DFT results

| Compound | Symmetry | Method | Result |
|---|---|---|---|
| Sr16FeCr7Sb8O48 | I4/m | r2SCAN+U | unit cell volume (Z = 2) 1963 Å³ |
| Fe5Ni3 | C2 | PET-OMat-S (machine-learned potential) | conventional cell volume (Z = 2) 181.8 Å³; volume per atom 11.36 Å³ |
| GeSi5N8 | R-3m | GFN1-xTB (tight binding) | unit cell volume (hexagonal axes) 386.5 Å³; number of formula units Z 3 |
| Ga3ZrCl7 | Cm | r2SCAN+rVV10 | conventional cell volume 591.4 Å³; number of formula units Z 2 |
| ZnVTeO6 | C2/c | r²SCAN | volume of the unit cell 395.6 Å³; number of formula units Z 4 |
| IrPtNi3Al5 | P4mm | BEEF-vdW | volume of the conventional unit cell 130.6 Å³; number of formula units Z 1; volume per atom 13.06 Å³ |
| cubic spinel Li2ZnTi3O8 | - | PBEsol | unit cell volume (56 atoms) 586.3 Å³ |
| Pb2HgS2I2 | C2/m | SCAN+rVV10 | unit cell volume (Z = 2) 450.2 Å³ |
| VCuAs | P4/nmm | HSEsol | unit cell volume 82.15 Å³; number of atoms in the cell 6 |
| NiSi | Pmmn | PBE | volume of the conventional unit cell (4 atoms) 46.77 Å³; volume per atom 11.69 Å³ |
| CuAlGe2N4 | Pc | r²SCAN | cell volume (Z = 2) 174.7 Å³ |
| MgIn2SnS4 | I-42m | HSE06 | volume of the conventional unit cell (16 atoms) 405.6 Å³ |
| LaNi2Ge2 | I4/mmm | r2SCAN+rVV10 | cell volume V 171.8 Å³; number of formula units Z 2 |
| K2Zn3SnP4 | Cm | HSE06 | cell volume (Z = 2) 465.2 Å³; volume per atom 23.26 Å³ |
| ZnGaAlO4 | Imma | r²SCAN | unit cell volume 276.3 Å³; number of atoms in the cell 28 |
| IrPt4Zn5 | P4/mmm | r²SCAN | volume of the unit cell 140.5 Å³; number of formula units Z 1 |
| La3GaO6 | Cmc21 | r2SCANh | unit cell volume 629.6 Å³; number of atoms in the cell 40 |
| ZnTe | P6422 | MACE-MPA-0 (machine-learned potential) | cell volume V 159.4 Å³; number of atoms in the cell 6 |
| CsCu3Sc12Ge3Te12 | P-62m | r²SCAN | conventional cell volume (31 atoms) 881.9 Å³ |
| cubic BN | - | PBEsol | unit cell volume 46.96 Å³; number of formula units Z 4 |
| Cu2CrMnO4 | C2/c | PBE+U | conventional cell volume 369.9 Å³; number of atoms in the cell 32 |
| La3Y3InGa2Ge3 | C2 | HISS | unit-cell volume 628.3 Å³; number of formula units Z 2 |
| GeSiC | Imm2 | vdW-DF-cx | volume of the conventional unit cell (12 atoms) 173.8 Å³ |
| bcc Na | - | B3LYP | volume of the conventional unit cell (2 atoms) 74.04 Å³ |